## FrRbTeF₆ in P3, #143
r²SCAN results
CBM effective mass: 3.70 mₑ

## manganese monogermanide in P2₁3, #198
r²SCAN results
remark: metallic, and in good metals electrons carry most of the heat
B/G: 1.36
longitudinal speed of sound: 4.57 km/s
transverse wave speed cT: 2.78 km/s
Debye velocity: 3.07 km/s
Debye temperature: 377 K
minimum phonon thermal conductivity: 0.96 W m-1 K-1